Computed values

## HfNi₆Ge₆ (No. 191)
GAM results
unit cell volume (Z = 1): 170.7 Å³

## Ru4SiP (Pmn21)
r2SCAN results
unit cell volume (Z = 2): 159.0 Å³

## Sc2GaAlO6 (Cm)
LDA results
volume of the unit cell: 212.3 Å³
number of formula units Z: 2

## CuZnAlAs2 (Pmmm)
PBE+D3(BJ) results
volume of the conventional unit cell (Z = 1): 95.35 Å³

## SnGe₄C₂Si (No. 82)
PBEsol results
unit cell volume: 276.0 Å³
number of formula units Z: 2

## SrCaZr₂O₆ (No. 26)
r2SCAN results
unit cell volume: 268.1 Å³
number of formula units Z: 2

## Y₅C (No. 187)
r2SCAN results
unit cell volume (6 atoms): 169.4 Å³

## HfV3N2 (Amm2)
PBEsol results
unit cell volume: 138.2 Å³
number of formula units Z: 2

## K3H2F (P-3m1)
LDA results
volume of the conventional unit cell: 112.5 Å³
number of formula units Z: 1

## Ca₂PbZrO₆ (No. 225)
PBE results
cell volume (Z = 4): 585.9 Å³

## LaTa4B4 (Immm)
PBE results
unit cell volume: 247.9 Å³
number of atoms in the cell: 18

## Ta₄Cr₃ (No. 191)
SevenNet-l3i5 (machine-learned potential) results
unit cell volume (7 atoms): 109.9 Å³

## Li4Zn4AsP3 (P-43m)
PET-OMAD-S (machine-learned potential) results
volume of the conventional unit cell: 187.4 Å³
number of formula units Z: 1

## Nb₂C (No. 62)
r²SCAN+D3 results
unit-cell volume (12 atoms): 166.8 Å³

## CaNb₂Pt₂ (No. 69)
r2SCAN results
unit cell volume: 418.0 Å³
number of formula units Z: 4

## TiTaNbC₃ (No. 156)
PBEsol results
unit cell volume (6 atoms): 63.89 Å³

## CoNiCu (No. 156)
EAM (force field) results
unit-cell volume: 33.78 Å³
number of atoms in the cell: 3
volume per atom: 11.26 Å³

## TlAgI2 (I4/mcm)
r²SCAN+rVV10 results
unit cell volume (Z = 4): 526.7 Å³

## In₂GaSbSe₃ (No. 156)
r²SCAN+rVV10 results
conventional cell volume: 405.6 Å³
number of atoms in the cell: 14

## Na₄H₂O₂BrCl (No. 6)
r2SCAN results
conventional cell volume: 158.6 Å³
number of formula units Z: 1

## V3Mo (P4/mmm)
PBEsol results
volume of the conventional unit cell: 53.99 Å³
number of atoms in the cell: 4

## Li2EuGeS4 (I-42m)
PBEsol results
volume of the conventional unit cell (16 atoms): 314.6 Å³

## Ag₂Zn₂AlGaSe₆ (No. 1)
HSE06 results
unit cell volume: 292.7 Å³
number of formula units Z: 1

## CaIn₂Sn₂ (No. 164)
r2SCAN results
unit-cell volume (5 atoms): 148.9 Å³
volume per atom: 29.79 Å³